DFT results

Formula & Space group & Method & Result \\
\hline
triclinic Bi3InTa4O16 & #1 & HSE06 & cell volume 316.1 Å³; number of formula units Z 1; volume per atom 13.17 Å³ \\
SrCuBi & R3m & PET-OMat-S (machine-learned potential) & cell volume (hexagonal axes, 18 atoms) 521.2 Å³ \\
NASICON-type Na3Sc2(PO4)3 & #9 & r2SCAN & cell volume (80 atoms) 1046 Å³ \\
Y26Ni4Co9PdSi13I25 & R3 & r2SCAN & cell volume (hexagonal axes) 6524 Å³; number of atoms in the cell 234; volume per atom 27.88 Å³ \\
MoI2F6 & Fmmm & optB86b-vdW & cell volume (36 atoms) 730.4 Å³ \\
SnPb4S2Se3 & Imm2 & PET-OMat-S (machine-learned potential) & cell volume 568.7 Å³; number of formula units Z 2 \\
tetragonal Cu5InAl4 & #123 & PBEsol & cell volume 137.4 Å³; number of atoms in the cell 10 \\
orthorhombic Mn2Co3Al & #65 & r2SCAN & cell volume 136.8 Å³; number of atoms in the cell 12 \\
hexagonal Y3PdAl5 & #189 & r²SCAN+SOC & cell volume (Z = 1) 185.5 Å³ \\
monoclinic CrPd2Ag6 & #12 & PBEsol & cell volume (Z = 2) 285.9 Å³ \\
trigonal CaAl2Se4 & #164 & r²SCAN+rVV10 & cell volume 179.5 Å³; number of formula units Z 1; volume per atom 25.65 Å³ \\
GeSe & R-3m & r²SCAN+D4 & cell volume (hexagonal axes) 287.9 Å³; number of formula units Z 6; volume per atom 23.99 Å³ \\
hexagonal NbReS4 & #187 & rVV10 & cell volume 114.9 Å³; number of atoms in the cell 6; volume per atom 19.15 Å³ \\
Al2HfCN2 & I4/mmm & SevenNet-l3i5 (machine-learned potential) & cell volume (Z = 2) 122.4 Å³ \\
hexagonal CoInSn2 & #187 & LDA & cell volume 168.5 Å³; number of atoms in the cell 8; volume per atom 21.07 Å³ \\
rhombohedral zinc silicon nitride & #166 & PET-OMat-S+D3(BJ) (machine-learned potential) & cell volume (hexagonal axes, Z = 3) 102.7 Å³ \\